DFT results

WNbB(131) surface (Cmcm)
functional: DFT (r2SCAN)
surface energy: 3.5 J/m²

CuBrCl (Cmc2₁)
functional: hybrid DFT (HSE06)
sizes of the largest moments within atomic spheres (Cu): 0.60 μB
sizes of the largest moments within atomic spheres (Br): 0.17 μB
sizes of the largest moments within atomic spheres (Cl): 0.13 μB

MgMo₃ (Pm3̄n), in the unit cell of Mo₃Zn
functional: DFT (r2SCAN)
Poisson's ratio (Hill average): 0.319
longitudinal speed of sound in a polycrystal: 6.648 km/s
transverse speed of sound in a polycrystal: 3.425 km/s
elastic Debye temperature: 463.4 K

C₂H₂Cl₄ (P2₁/c), at 0.5 GPa
functional: rVV10
calculated band gap: 4.7 eV

Ti₂ZrMgC (P4/mmm)
functional: DFT (r2SCAN)
resistivity times mean free path along worst axis: 47.8 ×10⁻¹⁶ Ω m²

Sr2Rh3PdSb4 (P-4m2)
functional: DFT (r2SCAN)
calculated band gap: 0.0 eV

Sn₂NiY (Immm)
functional: DFT (r2SCAN)
interband ε2 (0.5 eV): 37
interband ε2 (0.75 eV): 22
interband ε2 (1 eV): 24
interband ε2 (1.25 eV): 25
interband ε2 (1.5 eV): 21
interband ε2 (2 eV): 22

AlGaZnTeSe₃ (P1)
functional: the study of doping limits (r²SCAN+rVV10, against HSE06's band edges)
p-type doping limit above the valence-band top: 0.65 eV
n-type doping limit below the conduction-band bottom: 1.01 eV
lower doping limit: 0.65 eV

AuCuRhLa₂ (P2₁/m)
functional: DFT (r2SCAN)
interband ε2 (3 eV): 14
interband ε2 (5 eV): 7.6

Zr₃CdO (Cmcm), in the unit cell of MgZr₃O
functional: DFT (PBEsol)
calculated band gap: 0.0 eV

rutile SnO2 (P42/mnm)
functional: DFT (r2SCAN)
formation energy: -1.9 eV per atom
observed: formation enthalpy -581 kJ/mol (tetragonal, 293 K)

HgMnSbI6 (P312)
functional: r²SCAN+U+rVV10
magnetisation: 0.14 T
spin polarisation at Fermi level: -38 %

orthorhombic perovskite terbium orthoferrite(001) surface, terminated by 2 O over O
functional: r²SCAN+U
outer atoms move out from slab middle (O): -0.21 Å

Y₂CaK₇B₁₅O₃₀ (R32)
functional: DFT (r2SCAN)
bulk over shear modulus: 2.18
longitudinal sound speed: 5.25 km/s
transverse sound speed: 2.80 km/s
mean sound speed: 3.13 km/s
Debye temperature: 388 K
minimum lattice thermal conductivity: 1.0 W/(m K)

V2Pt (Fmmm), (001) surface, 11.7 Å film
functional: LDA (VWN)
density of states within about 0.2 eV of the Fermi level: 1.457 states/eV per atom

L12 AuPd₃
functional: optB88-vdW
volume: 16 Å³ per atom

Ga₉Zn₂Y₃ (Immm)
functional: DFT (r2SCAN)
colour CIELAB (L*): 83
colour CIELAB (a*): -1
colour CIELAB (b*): 1
colour CIELAB (C*): 1

Zn₂Ag₂Y (I4/mmm)
functional: DFT (r2SCAN)
interband ε2 (0.5 eV): 89
interband ε2 (0.75 eV): 50
interband ε2 (1 eV): 35
interband ε2 (1.25 eV): 24
interband ε2 (1.5 eV): 15
interband ε2 (2 eV): 6.2

AlGa₂P₃ (P3m1), biaxially strained by -1% in the (0001) plane
functional: PBEsol on HSE06 bands + spin-orbit coupling
electron mobility at 300 K (mean over directions): 333.4 cm²/(V s)
electron mobility at 300 K (in the strained plane, on average): 296.4 cm²/(V s)
electron mobility at 300 K (normal to the strained plane): 407.4 cm²/(V s)
hole mobility at 300 K (mean over directions): 249.3 cm²/(V s)
hole mobility at 300 K (in the strained plane, on average): 326.5 cm²/(V s)
hole mobility at 300 K (normal to the strained plane): 95.01 cm²/(V s)

PrAsS (Pnma)
functional: r²SCAN + spin-orbit coupling
remark: The undoped crystal's own electrons and holes change the coefficient by 10 μV/K or more up to 10¹⁸ per cm³ at 300 K, up to 10¹⁹ at 600 K and up to 10²⁰ at 900 K, and the second set's often at heavier doping and lower temperature too. Those values, of which some even have their sign reversed, hang on the gap, and on giving electrons and holes the same relaxation time. r2SCAN usually makes a gap too narrow. In the DFT code and without spin-orbit coupling, HSE06 gives these bands a gap of 0.05 eV
undoped carriers of each sign (300 K): 1e+18 per cm³
undoped carriers of each sign (600 K): 7.8e+18 per cm³
undoped carriers of each sign (900 K): 2.2e+19 per cm³

PdVTi₂N (P4/mmm)
functional: DFT (r2SCAN)
plasma frequency: 2.61 eV
rms Fermi velocity: 3.18 ×10⁵ m/s
resistivity times mean free path: 27.1 ×10⁻¹⁶ Ω m²
lowest plasma frequency: 1.64 eV
highest plasma frequency: 2.98 eV
resistivity times mean free path along best axis: 22.1 ×10⁻¹⁶ Ω m²

CaPdAs (P-6m2)
functional: DFT (r2SCAN)
remark: metallic, and in good metals electrons carry most of the heat
electronic thermal conductivity by Wiedemann Franz at 300 K (PBEsol): 35 W/(m K)
bulk over shear modulus: 2.36
longitudinal sound speed: 4.50 km/s
transverse sound speed: 2.34 km/s
mean sound speed: 2.62 km/s
Debye temperature: 282 K
minimum lattice thermal conductivity: 0.67 W/(m K)

LuTlO₂ (R3̄m)
functional: DFT (r2SCAN)
volume: 16 Å³ per atom

Ga₃Pd₂La(0001) surface (P6/mmm), terminated by 3 Ga over LaPd₂
functional: DFT (r2SCAN)
work function: 4.9 eV